{"compound": "amorphous W64Ta24Cu12", "method": "r²SCAN", "remark": "a learned potential made the glass; this method failed its lab check", "total thermal conductivity κ_tot at room temperature [W/m-K]": 5.57, "ke (T = 300 K) [W/m-K]": 4.98, "vibrational contribution to the thermal conductivity at room temperature [W/m-K]": 0.59}